Computed values

r2SCAN meta-GGA predicts that the Hf-Ni-Ir-Al compound Hf₃Ni₂IrAl₃ [P-62m, hexagonal] has a net moment of 0.00 μB/formula unit. DFT (PBEsol) gives AsFeO₄ [Cmcm, orthorhombic] (remark: other calculations of this phase find no net moment) a magnetic moment of 4.91 μB/formula unit. r2SCAN meta-GGA predicts that BaCs₃HTe₂ [I4mm, tetragonal] has a net moment of 0.00 μB/formula unit. r2SCAN meta-GGA gives GeO₆Si₂ [C2, monoclinic] a magnetic moment per formula unit of 0.00 μB.